Computed values

| formula | symmetry | system | experiment | method | remark | result |
|---|---|---|---|---|---|---|
| HfMgSnZn | Pmmm, orthorhombic | - | - | r²SCAN | - | shear modulus 55.4 GPa; Young's modulus 138 GPa; negative ratio of transverse to axial strain 0.24; crystallographic density Dx 8.36 g/cm³; bulk modulus under hydrostatic loading 87.8 GPa; universal elastic anisotropy index 0.10 |
| SnTe3Th | P2_1/m, monoclinic | - | - | r2SCAN+rVV10 shifted to the HSE06 gap | - | RI (long-wavelength limit) 3.81; ε∞ 14.5; real refractive index (589 nm) 4.92; optical birefringence (λ → ∞) 0.323; birefringence Δn at 589 nm 0.334; direct-transition absorption onset at α = 1 × 10⁴ cm⁻¹ 1.26 eV |
| Br3Hf2ISe4 | P1, triclinic | - | - | HSE06+D3(BJ) | - | average volume per atom 27.0 Å3/atom |
| 6H-zinc monoselenide | P6_3mc, hexagonal | - | - | r²SCAN | - | root-mean-square displacement of Zn along one axis at 0 K 0.048 Å; root-mean-square displacement of Se along one axis at 0 K 0.042 Å |
| NbS2BrCl | P-1 | - | - | r2SCAN+rVV10 | - | C11 112 GPa; C12 23.1 GPa; C13 8.2 GPa; C22 89.6 GPa; C23 7.9 GPa; C33 30.1 GPa |
| LaSc | P4/mmm, tetragonal | - | - | r²SCAN | - | average volume per atom 30.8 Å3/atom |
| B4Co4La | P4_2/n, tetragonal | - | - | r²SCAN | - | Vzz(La) 23.4 ×10²¹ V/m²; lanthanum electric field gradient (EFG) asymmetry parameter 0.00; magnitude of the La quadrupole coupling constant 117 MHz; frequency of the uppermost La NQR line 25.0 MHz; Vzz(Co) -2.63 ×10²¹ V/m²; cobalt electric field gradient (EFG) asymmetry parameter 0.69 |
| K3O3SV | P2_1/m, monoclinic | - | - | r²SCAN | - | dimensionless Fröhlich hole–phonon coupling constant 15.7; ⟨ħω_LO⟩ 33 meV |
| BaGe6Pt2Sr | Amm2, orthorhombic | uniaxially strained by -1.5% along [001] | - | HSE06 | - | electronic density of states near the Fermi level (within about 0.2 eV) 0.286 states/eV per atom |
| Si3C2 | I-4m2 | - | - | LDA | - | electronic density of states near the Fermi level (within about 0.2 eV) 0.410 states/eV per atom |
| Cd2In2O5 | R3m | - | - | HSE06 | - | calculated smallest direct gap 1.60 eV |
| TaCoNi4 | F-43m | - | - | r²SCAN | - | Re εr at 633 nm wavelength -6.2; dielectric loss factor ε″ at 633 nm wavelength 22 |
| Ac2GeI2 | R-3m | - | - | r2SCAN + SOC | - | valence-band spin splitting 0.00 meV; k-linear spin-splitting coefficient of the valence band 0.00 eV Å; spin splitting of the conduction band 0.00 meV; spin-splitting parameter α of the conduction band 0.00 eV Å |
| Rh(O2)F4 | P-1 | - | - | r2SCAN+rVV10 shifted to the HSE06 gap | - | calculated absorption onset relative to the band gap 0.05 eV; direct-transition absorption onset at α = 10 × 10⁴ cm⁻¹ 0.75 eV; linear absorption coefficient (direct transitions, 589 nm) 1.5 per μm; limiting efficiency of a 0.5-micrometre-thick solar cell based on the direct absorption spectrum 16.9 % |
| Cu4Pd3Pt3 | P2/m, monoclinic | 1/1 SL | - | HISS | - | electronic density of states near the Fermi level (within about 0.4 eV) 0.495 states/eV per atom |
| RbK4I5 | I4/mmm | - | - | r2SCAN+rVV10 | - | hull distance 3 meV/atom; cohesive energy of the solid 2.87 eV per atom; crystallographic density Dx 3.29 g/cm³; DFT+SOC formation energy -1.679 eV per atom |
| Nb2NiP | P21/m | - | - | r²SCAN | - | Vzz(Ni) -1.40 ×10²¹ V/m²; nickel electric field gradient (EFG) asymmetry parameter 0.60; magnitude of the Ni quadrupole coupling constant 5.48 MHz; frequency of the uppermost Ni NQR line 2.90 MHz; Vzz(P) 0.55 ×10²¹ V/m²; phosphorus electric field gradient (EFG) asymmetry parameter 0.63 |
| AgSe5Sn4 | I4/m, tetragonal | - | - | r2SCAN+rVV10 | metallic, and in good metals electrons carry most of the heat | Pugh ratio (K/G) 2.66; longitudinal sound velocity 3.74 km/s; transverse wave speed cT 1.87 km/s; Debye velocity 2.10 km/s; Debye temperature 214 K; minimum lattice thermal conductivity 0.49 W/m-K |
| monocalcium dialuminate | C2/c, monoclinic | - | formation enthalpy -4004 kJ/mol (298 K) | GGA-PBEsol | - | heat of formation -3.09 eV per atom |
| CuH6IrK2 | P-3m1, trigonal | - | - | r²SCAN | - | m* of holes parallel to the (001) plane 7.3 mₑ; c-axis hole mass mh,c 1.4 mₑ |
| Al3GaN4 | P-43m, cubic | Si substitutional on Ga (SiGa) | - | r2SCAN with HSE06 band edges | - | (1+/0) CTL above the VBM 4.53 eV; (1+/0) CTL below the CBM 0.10 eV |
| Zr2Sn2S5Se3 | P3m1 | - | - | HSE06+D3 | - | average volume per atom 24.4 Å3/atom |
| N4TaZr3 | R-3m, rhombohedral | - | - | r²SCAN | - | product of resistivity and electron mean free path along the least favourable axis 8.02 ×10⁻¹⁶ Ω m² |
| Ag2Li4Mg2Na3SrTe8(11-1) surface | C2/m, monoclinic | - | - | r²SCAN | - | surface energy γ 0.32 J/m2 |
| La5Li5N12Si4 | P-4b2, tetragonal | Li on the La site (LiLa), 2d position, fractional coordinates 0, 0.5, 0.5 | - | r2SCAN with HSE06 band edges | further charges may be stable | (1−/2−) CTL above the VBM 1.05 eV; (1−/2−) CTL below the CBM 2.49 eV |
| TiSi2-type Al2Ru | - | - | - | MACE-MPA-0 (machine-learned potential) | without LO-TO splitting | maximum zone-center phonon frequency (no LO-TO splitting) 377 cm-1 |
| CuSn2GaO4 | C2/m | - | - | mTASK | - | calculated minimum direct band gap 2.007 eV |
| F2HP | P2_12_12_1, orthorhombic | - | - | r2SCAN+rVV10 | - | 3p orbital population per P atom (occupied states) 2.1; mean energy of the filled phosphorus 3p states measured from the valence band edge -4.46 eV; 1s orbital population per H atom (occupied states) 1.0; mean energy of the filled hydrogen 1s states measured from the valence band edge -5.57 eV; 2p orbital population per F atom (occupied states) 5.5; mean energy of the filled fluorine 2p states measured from the valence band edge -6.00 eV |
| MnNaO4V | Pnma, orthorhombic | - | - | r2SCAN+U | - | rms displacement u_rms of V along [100] at T = 298 K 0.072 Å; RMS atomic displacement (V, b axis, 298 K) 0.088 Å; rms vibrational amplitude of vanadium in the c direction at 298 K 0.074 Å; rms displacement u_rms of O along [100] at T = 298 K 0.112 Å; RMS atomic displacement (O, b axis, 298 K) 0.112 Å; rms vibrational amplitude of oxygen in the c direction at 298 K 0.104 Å |
| FO4VZr | C2/m, monoclinic | - | - | HSE06 | - | calculated smallest direct gap 4.36 eV; bandgap calculated with spin–orbit coupling (SOC) 4.18 eV |
| Al10V | Fd-3m, cubic | for T = 300 K | - | r²SCAN | - | frequency at which the normalised accumulated lattice thermal conductivity reaches 50% 64 cm-1; frequency at which the normalised accumulated lattice thermal conductivity reaches 90% 231 cm-1 |
| bilayer BaSbSe2F | - | - | - | r2SCAN+rVV10 | this method failed a lab check: normal stiffness | kn 37.9 GPa/nm |